First-principles data

We ran DFT-r2SCAN on Fe3Ni4Pt4 (Immm) and found that its absolute local spin moment on Fe including SOC is 3.26 μ_B, its absolute local spin moment on Ni including SOC is 0.85 μ_B, its absolute local spin moment on Pt including SOC is 0.36 μ_B and its total spin moment (SOC included) is 13.97 μB per formula unit.

When TlPbMn2Cl8 (P-3) is calculated with r2SCAN+U+rVV10, the absolute local spin moment on Mn including SOC is 4.18 μ_B and the total spin moment (SOC included) is 9.00 μB per formula unit.

When Rb2LaPuO6 (Fm-3m) is calculated with DFT-r2SCAN, the absolute local spin moment on Pu including SOC is 1.09 μ_B.

When La5Co2Au (I4/mcm) is calculated with DFT-r2SCAN, the absolute local spin moment on Co including SOC is 1.01 μ_B.

When triclinic Ca2CrTa2O8 (#2) is calculated with r2SCAN+U, the absolute local spin moment on Cr including SOC is 3.04 μ_B.

We ran DFT-r2SCAN on Fr2AgF6 (I4/mmm) and found that its absolute local spin moment on Ag including SOC is 0.38 μ_B.

When monoclinic Sr2AgPuO6 (#12) is calculated with DFT-r2SCAN, the absolute local spin moment on Pu including SOC is 1.12 μ_B.

When rhombohedral MnAu8Zn6 (#148) is calculated with DFT-r2SCAN, the absolute local spin moment on Mn including SOC is 4.27 μ_B.

We ran r2SCAN+U on orthorhombic BiCoO3 (#62) and found that its absolute local spin moment on Co including SOC is 2.89 μ_B.

We ran r2SCAN+rVV10 on tetragonal Cs2NbI4Br2 (#139) and found that its absolute local spin moment on Nb including SOC is 0.66 μ_B.

When tetragonal Hf4CrZn3 (#123) is calculated with DFT-r2SCAN, the absolute local spin moment on Cr including SOC is 1.93 μ_B and the total spin moment (SOC included) is 1.43 μB per formula unit.

We ran DFT-r2SCAN on tetragonal Ra3OsO6 (#87) and found that its absolute local spin moment on Os including SOC is 0.80 μ_B.

When monoclinic Na2UTiTe4 (#10) is calculated with r2SCAN+rVV10, the absolute local spin moment on U including SOC is 2.33 μ_B, the absolute local spin moment on Ti including SOC is 1.33 μ_B and the total spin moment (SOC included) is 3.91 μB per formula unit.

We ran r2SCAN+rVV10 on monoclinic RbPuVS4 (#11) and found that its absolute local spin moment on Pu including SOC is 4.58 μ_B, its absolute local spin moment on V including SOC is 0.86 μ_B and its total spin moment (SOC included) is 5.85 μB per formula unit.

When Rb3PuO4(OH)2·H2O (P21/c) is calculated with r2SCAN+U, the absolute local spin moment on Pu including SOC is 0.94 μ_B and the total spin moment (SOC included) is 0.96 μB per formula unit.

We ran r2SCAN+U on monoclinic NaLaCoWO6 (#4) and found that its absolute local spin moment on Co including SOC is 2.60 μ_B.

When Ra5AmO6 (C2/m) is calculated with DFT-r2SCAN, the absolute local spin moment on Am including SOC is 5.73 μ_B.

When hexagonal TiAgSn (#194) is calculated with DFT-r2SCAN, the absolute local spin moment on Ti including SOC is 0.95 μ_B.

We ran DFT-r2SCAN on cubic Tl2PaWO6 (#225) and found that its absolute local spin moment on Pa including SOC is 0.18 μ_B, its absolute local spin moment on W including SOC is 0.31 μ_B and its total spin moment (SOC included) is 0.88 μB per formula unit.

When monoclinic Cs3USe4 (#13) is calculated with r2SCAN+rVV10, the absolute local spin moment on U including SOC is 1.21 μ_B.

We ran r2SCAN+U on tetragonal CdPaPuO6 (#102) and found that its absolute local spin moment on Pu including SOC is 2.60 μ_B and its total spin moment (SOC included) is 2.85 μB per formula unit.

When monoclinic Li2ScPaS4 (#10) is calculated with DFT-r2SCAN, the absolute local spin moment on Sc including SOC is 0.21 μ_B and the absolute local spin moment on Pa including SOC is 0.91 μ_B.

We ran r2SCAN+rVV10 on triclinic C8H16CuN8Pt (#2) and found that its absolute local spin moment on Cu including SOC is 0.64 μ_B and its total spin moment (SOC included) is 1.00 μB per formula unit.

When Tl2UI2Br4 (C2/m) is calculated with r2SCAN+U, the absolute local spin moment on U including SOC is 1.83 μ_B and the total spin moment (SOC included) is 1.91 μB per formula unit.

We ran r2SCAN+U on rhombohedral RbBe2PuCl8 (#148) and found that its absolute local spin moment on Pu including SOC is 4.58 μ_B and its total spin moment (SOC included) is 4.86 μB per formula unit.

We ran r2SCAN+U on triclinic Rb2Np3IrO12 (#1) and found that its absolute local spin moment on Np including SOC is 0.94 μ_B and its total spin moment (SOC included) is 0.11 μB per formula unit.

We ran r2SCAN+U on Li2NpPuF8 (I-4) and found that its absolute local spin moment on Np including SOC is 3.37 μ_B, its absolute local spin moment on Pu including SOC is 4.30 μ_B and its total spin moment (SOC included) is 0.96 μB per formula unit.

We ran r2SCAN+rVV10 on monoclinic KUSe3S (#11) and found that its absolute local spin moment on U including SOC is 1.17 μ_B.

We ran DFT-r2SCAN on orthorhombic Ni3Au5 (#65) and found that its absolute local spin moment on Ni including SOC is 0.66 μ_B.

We ran r2SCAN+rVV10 on monoclinic Pu2Br5 (#11) and found that its absolute local spin moment on Pu including SOC is 5.01 μ_B and its total spin moment (SOC included) is 10.72 μB per formula unit.

When triclinic CoSnF6·6H2O (#2) is calculated with r2SCAN+U+rVV10, the absolute local spin moment on Co including SOC is 2.65 μ_B and the total spin moment (SOC included) is 3.00 μB per formula unit.

When trigonal CaInNpCl6 (#163) is calculated with r2SCAN+U, the absolute local spin moment on Np including SOC is 3.57 μ_B and the total spin moment (SOC included) is 3.88 μB per formula unit.